Calculated properties

| Formula | Symmetry | Theory | Result |
|---|---|---|---|
| Rh4AgP12 | Im-3 | r2SCAN+rVV10 | volume of the unit cell (Z = 2) 521.9 Å³ |
| tetragonal Be3GeAs2Te2 | P-4m2, tetragonal | r²SCAN | volume of the unit cell (16 atoms) 338.2 Å³ |
| LiVOsGe | F-43m | LDA | volume of the unit cell 201.6 Å³; number of atoms in the cell 16 |
| TiMo | R-3m | PET-OMat-S (machine-learned potential) | volume of the unit cell (hexagonal axes, Z = 3) 97.75 Å³ |
| cubic FeNi3S4 | P-43m, cubic | PET-OMat-S (machine-learned potential) | volume of the unit cell (Z = 1) 135.4 Å³ |
| tetragonal Ni6SiAs | P4/mmm, tetragonal | r²SCAN | volume of the unit cell (Z = 1) 86.32 Å³; volume per atom 10.79 Å³ |
| rhombohedral Sc2YAl2N5 | R-3m, rhombohedral | r²SCAN | volume of the unit cell (hexagonal axes) 322.7 Å³; number of atoms in the cell 30 |
| Cu2FeO4 | Imma | r2SCAN+U | volume of the unit cell 572.9 Å³; number of atoms in the cell 56 |